With DFT (r2SCAN), we obtain for AuBLa2Pd6 in C2/m, no. 12 an elastic tensor component C46 of -22.0 GPa. Calculations on B4MnNb in P6/mmm, no. 191 with DFT (r2SCAN) yield a total magnetic moment per atom of 0.47 μB/atom. Calculations on AcRb2S4U in P2/m, no. 10 with hybrid DFT (HSE06) yield a calculated Eg (direct) of 1.00 eV. With DFT (r2SCAN), we obtain for Ag20Bi3F32Ru in I-42m, no. 121 an incompressibility of 78 GPa. With PET-MAD-S 1.6 (machine-learned potential), we obtain for MoNbW2 in Fm-3m, no. 225 a softest optical mode frequency at q = 0 (negative if unstable) of 144.1 1/cm. With r²SCAN+rVV10, we obtain for patrónite (S4V) (T = 600 K) a cubic force at classical thermal amplitudes (% of harmonic) of 24, a % of heat-carrying phonon scattering from 4ph processes of 16 and a coherence contribution to lattice thermal conductivity in percent of 8. Calculations on mobile holes (h⁺) in BaGe2Ru2 in Fddd, no. 70 with HSE06 + spin-orbit coupling yield a Seebeck coefficient S at T = 900 K and doping concentration 1e+18 cm⁻³ of 29 μV/K, a Seebeck coefficient S at T = 900 K and doping concentration 1e+19 cm⁻³ of 29 μV/K, a Seebeck coefficient S at T = 900 K and doping concentration 1e+20 cm⁻³ of 36 μV/K and a Seebeck coefficient S at T = 900 K and doping concentration 1e+21 cm⁻³ of 65 μV/K. Calculations on LaMg8Pd4 in I4/mmm with DFT (r2SCAN) yield a lightness (L*) of 86, a CIELAB a* of 0.00, a colour coordinate b* of 12 and a CIELAB chroma of 12. With hybrid DFT (HSE06), we obtain for Zr3Cu2 in I4/mmm a softest optical mode frequency at q = 0 (negative if unstable) of 105.4 1/cm. With SCAN, we obtain for SiPd2 in I4/mmm (+2.25% shear strain between [100] and [001]) (remark: doubtful) a ⟨vF⟩ of 8.263 10⁵ m/s. With DFT (r2SCAN), we obtain for RbTiCdAs2 in Ibca a mass density of 4.79 g/cc, an energy relative to competing phases of 55 meV per atom, an atomization energy per atom of 3.14 eV atom⁻¹ and an electronic density of states at the Fermi level N(EF) of 0.21 per eV per atom. With rVV10, we obtain for AuMgPdTi in F-43m, no. 216 a softest optical mode frequency at q = 0 (negative if unstable) of 74.80 1/cm. Calculations on Co2Ga5Y in Immm, no. 71 with DFT (r2SCAN) yield an unscreened Drude plasma energy of 4.12 eV, a lowest principal unscreened plasma frequency of 3.57 eV, a lowest plasmon excitation energy of 14.59 eV, a solar energy absorption of an opaque layer of 45 %, a luminous transmittance of a 10 nm thick film of 28 % and an energy width ΔE of the hyperbolic window of 0.00 eV. Calculations on As2BaO8Zr in C2/m, no. 12 (lattice fixed to that of BaTiAs2O8) with G0W0+BSE yield an EB of the lowest-lying direct exciton of 1.187 eV, an optical gap (lowest bright exciton) of 6.115 eV and a refractive index n at 589 nm with electron-hole interaction of 1.773. With r²SCAN with HSE06 band edges, we obtain for Li incorporated on the Zn sublattice in Mg2N2Zn in I4/mmm, no. 139 (in equilibrium with the host's decomposition products) an E_form at the VBM (q = +2) of 1.27 eV and an E_form at the VBM (q = -1) of 2.28 eV. With DFT (r2SCAN), we obtain for Ag5Sn4 in I4/mmm (remark: doubtful: it includes the strain energy of another functional's geometry) an E_f of 0.16 eV atom⁻¹. Calculations on Im-3m Na(100) on Pna21 BiInO3(110), fit 2 with r²SCAN+rVV10 with HSE06 band edges (remark: this method failed a lab check: a barrier's change between two metals on one substrate) yield an n-type Schottky barrier height of 1.53 eV and a p-type Schottky barrier height of 2.31 eV. With DFT (r2SCAN), we obtain for Pt2Si2Y in I4/mmm, no. 139 an Y 4d PDOS at EF (states/eV/Y atom) of 0.66, a Pt 5d PDOS at EF (states/eV/Pt atom) of 0.50 and a Si 3p PDOS at EF (states/eV/Si atom) of 0.34. Calculations on F12Mg3MnRb4 in Im-3m, no. 229 with r²SCAN+U yield a Mg–F nearest-neighbor distance of 1.98 angstrom, a Mn–F nearest-neighbor distance of 2.12 angstrom and a Rb–F nearest-neighbor distance of 2.90 angstrom. Calculations on Br incorporated on the Se sublattice (next to 3 Sn) in S4Se4Sn3Ta in P2/m, no. 10 (1 in every 8 substituted) with r²SCAN+D3(BJ) yield a substitution energy E_sub of -0.27 eV. Calculations on AgCu2Ru in F-43m, no. 216 with DFT (r2SCAN) yield an electronic density of states near the Fermi level (within about 0.2 eV) of 0.782 states/eV per atom, a ⟨vF⟩ of 2.787 10⁵ m/s, a near-EF spin polarization of -63.82 % and a largest local magnetic moment (spin contribution) of 1.674 μB. Calculations on BaCeSe4 in C2/m, no. 12 with hybrid DFT (HSE06) yield a calculated energy band gap of 0.00 eV. Calculations on As2In5Sb3 in R3m, no. 160 with BEEF-vdW (remark: without LO-TO splitting) yield a highest-frequency Γ mode without LO–TO splitting of 192 1/cm. With DFT (r2SCAN), we obtain for NbZr2 in C2/m, no. 12 an elastic tensor component C44 of 30.0 GPa, an elastic tensor component C55 of 35.5 GPa, an elastic tensor component C66 of 38.5 GPa, an elastic tensor component C15 of 0.7 GPa, an elastic tensor component C25 of -1.3 GPa and an elastic tensor component C35 of -3.3 GPa. With r²SCAN + spin-orbit coupling, we obtain for C19H13N3 in P-1, no. 2 a spin splitting of the valence band of 0.00 meV, a coefficient α of the SOC-induced valence-band spin splitting of 0.00 eV Å, a conduction-band spin splitting of 0.00 meV and a spin-splitting parameter α of the conduction band of 0.00 eV Å. With DFT (r2SCAN), we obtain for BNi2Rh4Sn2 in I4/mmm, no. 139 a mean Bader basin volume V_Bader of Ni of 11.4 Å³, a mean Bader basin volume V_Bader of Rh of 15.8 Å³, a mean Bader basin volume V_Bader of Sn of 15.2 Å³ and a mean Bader basin volume V_Bader of B of 6.0 Å³. With DFT (r2SCAN), we obtain for BCuPt2 in P-3m1, no. 164 a softest optical mode frequency at q = 0 (negative if unstable) of 125.5 1/cm. Calculations on Ge4Hf3Ni4 in Immm, no. 71 with DFT (r2SCAN) yield an interband ε2 at 3 eV of 15 and an interband ε2 at 5 eV of 12. Calculations on Zn3STe2 in P-3m1 with PET-OMAD-S (machine-learned potential) yield an E_f of -0.25 eV atom⁻¹. Calculations on GaMnPtTi in F-43m, no. 216 with DFT (r2SCAN) yield an unscreened Drude plasma energy of 2.16 eV, a lowest plasmon excitation energy of 15.10 eV, a solar energy absorption of an opaque layer of 47 %, a luminous transmittance of a 10 nm thick film of 18 % and an interband ε2 averaged over 800–2500 nm of 25. Calculations on AsBrCl2Zn3 in Pm, no. 6 with DFT (r2SCAN) yield a relative permittivity εr (electronic contribution, averaged over directions) of 4.370 and a static refractive index n(0) averaged over directions of 2.090. With r²SCAN+rVV10, we obtain for P-3m1 PtSe2(0001) on Fdd2 Ag2O3(010) (remark: this method failed a lab check: work of separation) a work of interfacial separation of 1.12 J m-2.